PbZrO₃ (R3̄c, #167) was studied in r²SCAN, where its cell volume (hexagonal axes, Z = 6) equals 425.4 Å³ and its volume per atom equals 14.18 Å³.